Computed values

## CsGaSbH (P3m1, No. 156)
r²SCAN+rVV10 results
volume of the unit cell: 111.0 Å³
number of formula units Z: 1
volume per atom: 27.75 Å³

## Hf7NbC2N2 (Pmm2)
PBEsol results
unit-cell volume (Z = 1): 182.7 Å³
volume per atom: 15.22 Å³

## GaSnO3 (P-31m)
PBEsol results
volume of the conventional unit cell (10 atoms): 147.4 Å³
volume per atom: 14.74 Å³

## PbSrTi$_2$O$_6$ (I$\bar{4}$2m, No. 121)
MACE-MPA-0 (machine-learned potential) results
unit-cell volume (20 atoms): 248.3 Å³

## Rb$_2$CuCdF$_6$ (P4/mmm, No. 123)
r²SCAN results
volume of the conventional unit cell: 153.5 Å³
number of formula units Z: 1

## InN (indium nitride)
WC results
volume of the conventional unit cell (4 atoms): 61.71 Å³

## BiInAs2 (No. 160)
rev-vdW-DF2 results
cell volume (hexagonal axes): 304.4 Å³
number of atoms in the cell: 12

## Si4C3Ge (P63mc)
LDA results
conventional cell volume: 199.9 Å³
number of atoms in the cell: 16

## ThCr2Si2-type SmCo2Si2
PBEsol results
volume of the unit cell: 146.4 Å³
number of formula units Z: 2

## Cs$_2$PbBr$_4$ (I4/mmm, No. 139)
r²SCAN+rVV10 results
cell volume: 613.5 Å³
number of atoms in the cell: 14

## Li2Cr2O7 (P21/c)
r²SCAN+rVV10 results
conventional cell volume: 493.2 Å³
number of formula units Z: 4

## NiAl5 (P2/m)
PBEsol results
volume of the unit cell: 87.87 Å³
number of formula units Z: 1

## Sb$_2$Br$_5$Cl (P1, No. 1)
r²SCAN+rVV10 results
conventional cell volume: 286.8 Å³
number of atoms in the cell: 8
volume per atom: 35.85 Å³

## Sr$_3$Sc$_2$O$_7$ (I4/mmm, No. 139)
PBEsol results
unit cell volume: 342.8 Å³
number of atoms in the cell: 24

## SnTeSe$_4$ (P2/m, No. 10)
r²SCAN+rVV10 results
volume of the unit cell (Z = 1): 163.6 Å³

## CsCl-type ScMg
r²SCAN results
unit-cell volume (Z = 1): 46.57 Å³